Simulation summary

compound	space group	functional	onset of direct absorption at 1 per μm [eV]	calculated onset above band gap [eV]	onset of direct absorption at 10 per μm [eV]	direct absorption at 589 nm [per μm]	efficiency of an ideal solar cell 0.5 μm thick by direct absorption [%]
HgRb2F4	I4/mmm	r2SCAN shifted to the HSE06 gap	5.23	1.61	5.30	0.00	0.0
Pt3Cd2O8	R-3m	r2SCAN shifted to the HSE06 gap	3.38	0.06	3.79	0.00	1.7
TiCaK2O4	Pmn21	r2SCAN shifted to the HSE06 gap	5.91	0.87	6.42	0.00	0.0
ReNa2Rb3O6	C2/m	r2SCAN shifted to the HSE06 gap	3.90	0.27	4.32	0.00	0.1
SrZn3(CO3)4	R32	r2SCAN shifted to the HSE06 gap	6.78	0.81	7.31	0.00	0.0
zavaritskite (bismuth oxyfluoride)	-	r2SCAN shifted to the HSE06 gap	4.63	0.80	5.14	0.00	0.0
CoPb2TeO6	R-3	r2SCAN+U shifted to the HSE06 gap	4.06	0.70	4.37	0.00	0.1
PuBO3	P21/m	r2SCAN shifted to the HSE06 gap	3.34	0.18	3.46	0.00	1.9
Ba3SrS4	Cmmm	r2SCAN+rVV10 shifted to the HSE06 gap	3.26	0.13	3.63	0.00	2.5
CuB2S4O16	P-1	r2SCAN shifted to the HSE06 gap	5.07	0.63	6.29	0.00	0.0
angelellite (Fe4O11As2)	-	r2SCAN+U shifted to the HSE06 gap	3.45	0.05	3.66	0.00	1.5
La3Zn3Ge2SbO14	P321	r2SCAN shifted to the HSE06 gap	5.08	0.32	6.04	0.00	0.0
As2O5 (arsenic(V) oxide)	P212121	r2SCAN shifted to the HSE06 gap	4.63	0.86	5.55	0.00	0.0
C11H8O4	P-1	r2SCAN+rVV10 shifted to the HSE06 gap	3.44	0.28	3.47	0.00	1.4
SnCrCsF6	Cm	r2SCAN+U shifted to the HSE06 gap	5.05	0.10	6.40	0.00	0.0
C4H4O4	Pc	r2SCAN+rVV10 shifted to the HSE06 gap	4.72	0.39	5.02	0.00	0.0